DFT results

Sc3BO6 (Cmc21) / r2SCAN meta-GGA / K: 171 GPa
Au2AgTa (P4/mmm, tetragonal) / r2SCAN meta-GGA / B_0: 156 GPa
V2AuAgS4 (P-3m1, trigonal) / r2SCAN meta-GGA / energy above hull (E_hull): 4 meV per atom / E_coh per atom: 4.26 eV per atom / ρ: 6.41 g/cm³ / energy of formation including the spin-orbit interaction: -0.821 eV per atom
Sn3HfSSe7 (P3m1, trigonal), +2.4% biaxial strain in the (0001) plane / rVV10 / calculated band gap: 0.25 eV
CrCdSi4O10 (P4/ncc, tetragonal) / r2SCAN meta-GGA / volume: 12.7 A^3/atom
artroeite (PbAlO2H2F3) / r²SCAN+rVV10 / r.m.s. amplitude of vibration of oxygen parallel to the a axis at 298 K: 0.087 Å / u_rms(O) along b at 298 K: 0.114 Å / rms displacement of O along c at 298 K: 0.096 Å / r.m.s. amplitude of vibration of hydrogen parallel to the a axis at 298 K: 0.114 Å / u_rms(H) along b at 298 K: 0.162 Å / rms displacement of H along c at 298 K: 0.163 Å
Zn7Ga6 (R-3m) / r2SCAN meta-GGA / mean Bader basin volume V_Bader of Zn: 14.8 Å^3 / mean Bader basin volume V_Bader of Ga: 18.2 Å^3
Al2ZnSr (Cmcm, orthorhombic) / r2SCAN meta-GGA / 3d-projected electron count per Zn site in the occupied bands: 9.9 / Zn 3d-band center vs. E_F (occupied states): -8.05 eV / 3p-projected electron count per Al site in the occupied bands: 2.8 / Al 3p-band center vs. E_F (occupied states): -2.87 eV
AuScSb2 (Cm, monoclinic) / r2SCAN meta-GGA / mean Bader basin volume V_Bader of Sc: 11.7 Å^3 / mean Bader basin volume V_Bader of Au: 23.8 Å^3 / mean Bader basin volume V_Bader of Sb: 28.3 Å^3
Pt3AuZn6 (P21/m) / r2SCAN meta-GGA / ρλ product along the least favorable axis: 22.9 ×10⁻¹⁶ Ω m²
RbTeCl6 (R-3m, rhombohedral) / r²SCAN+rVV10 / volume: 28.7 A^3/atom
Al2S3 (I41md, tetragonal), Sb-on-S substitution (3-fold site), 1 in 24 / MGGAC / calculated widest DOS gap near the Fermi level E_F: 1.731 eV / calculated occupied-unoccupied gap: 1.068 eV; vs lab value: undoped Al2S3 (α, P61): band gap = 4.1 eV (300 K)